Computed values

Eu₂H(BO₃) (C2/m, #12) / r²SCAN+rVV10 / conventional cell volume: 367.9 Å³ / number of atoms in the cell: 28
AcTe (Fm-3m) / r²SCAN+rVV10 / conventional cell volume (Z = 4): 297.5 Å³ / volume per atom: 37.19 Å³
Dy2Ti2O5Se2 (I4/mmm) / r2SCAN meta-GGA / conventional cell volume (22 atoms): 345.2 Å³
Ga₅P₂As₂Sb (I4̄m2, #119) / DFT (PBEsol) / conventional cell volume (20 atoms): 453.4 Å³ / volume per atom: 22.67 Å³